[HSE06 hybrid DFT] LaCoAl (Pbcm, no. 57), (100) slab, 16.7 Å film: vacuum work function = 2.2 eV
[r2SCAN meta-GGA] MgAl2Se4, Ge substituting for Al in a sheet, 1 in 8 (remark: doubtful): vacuum work function = 4.6 eV